{"compound": "ordered Zn0.5Hg0.5Te", "space_group": "P3m1", "method": "DFT (r2SCAN)", "unit cell volume (8 atoms) [Å³]": 255.8, "volume per atom [Å³]": 31.97}
{"compound": "Pb3SnTe4", "space_group": "C2/m", "method": "SevenNet-0 (machine-learned potential)", "unit cell volume [Å³]": 556.5, "number of atoms in the cell": 16}
{"compound": "SnGe3O8", "space_group": "C2/m", "method": "DFT-PBE", "volume of the unit cell [Å³]": 250.4, "number of formula units Z": 2, "volume per atom [Å³]": 10.43}
{"compound": "BaSrPd2Te2", "space_group": "Pc", "method": "MACE-MPA-0 (machine-learned potential)", "unit cell volume [Å³]": 353.4, "number of formula units Z": 2, "volume per atom [Å³]": 29.45}